First-principles data

the Hg1 Te4 Zn3(210) surface (space group #31) was studied in DFT (r2SCAN), where its γ_surf equals 0.23 J m-2. Within HISS, C1 N1 Nb1 Ti1 (space group #25) is found to have a calculated electronic band gap of 0.00 eV. Within DFT (r2SCAN), Pb2Mg3S4Se (space group R3m) is found to have a mass per unit volume of 4.180 g/cm3, an average nearest-neighbor distance of 2.573 Å, a lattice parameter a of 4.123 Å, a c-axis length of 56.23 Å and an average of the 4 shortest interatomic distances from the Mg site of 2.493 Å. Within hybrid DFT (HSE06), Li on Ca's site in Li4Ca(BO3)2 (space group Pnnm) (remark: further charges may be stable) is found to have an E(-/0) - E_VBM of 0.83 eV and an E_CBM - E(-/0) of 5.85 eV. Ba2 Se2 Si1 Te2 (space group #11) was studied in r2SCAN and r2SCAN+rVV10, where its maximum polar-mode LO frequency ω_LO equals 421 cm⁻¹. Li2 Np1 S6 Sc2 (space group #12) was studied in DFT (r2SCAN), where its mean Bader effective charge Q_B of Li equals 0.91 e, its mean Bader effective charge Q_B of Sc equals 1.88 e, its mean Bader effective charge Q_B of Np equals 2.03 e and its mean Bader effective charge Q_B of S equals -1.27 e. Ag1 Ir1 Ru4 (space group #156) was studied in MACE-MPA-0 (machine-learned potential), where its isotropic shear modulus μ (Hill approximation) equals 121.7 GPa, its polycrystalline Young's modulus (Hill) equals 314.8 GPa, its elastic stiffness coefficient c11 equals 521.1 GPa, its elastic stiffness coefficient c12 equals 181.7 GPa, its elastic stiffness coefficient c13 equals 130.9 GPa and its elastic stiffness coefficient c33 equals 390.4 GPa. Within DFT (r2SCAN), As1 La5 Pd2 (space group #140) is found to have an unscreened plasma frequency of 2.10 eV, an rms electron group velocity at E_F of 2.12 ×10⁵ m/s, a ρλ of 26.4 ×10⁻¹⁶ Ω m², a minimum plasma frequency of 1.56 eV, a plasma frequency along the direction where it is highest of 2.32 eV and a ρ × λ (best axis) of 22.1 ×10⁻¹⁶ Ω m². non-crystalline Se₀.₄₅Sb₀.₂₅Ge₀.₁₉In₀.₁₁ was studied in r2SCAN with HSE06's shift (remark: a learned potential made the glass), where its n at 1550 nm equals 4.041. Cs1 Ge1 Mg1 Rb1 Te4 (space group #23) was studied in r2SCAN+rVV10, where its net spin moment equals 0.00 μB/atom. Within r2SCAN+rVV10 with HSE06 band edges, Mg_{Nd} in K1 Nd1 S2 (space group #166) (remark: further charges may be stable) is found to have an emission bandwidth at 300 K for electron capture by a center of charge 0 of 0.55 eV. Within DFT (r2SCAN), Au1 Ir1 Mg2 (space group #225) is found to have a Fermi-level density of states g(E_F) in the presence of SOC of 0.35 per eV per atom.